r²SCAN+rVV10 predicts that rhombohedral Ba₂Ni₂Rh in R-3m, #166 has a calculated band gap of the monolayer of 0.00 eV. HSE gives monoclinic Zn(HSeO₃)₂·2H₂O in P2₁/c, #14 a calculated band gap of the monolayer of 6.07 eV.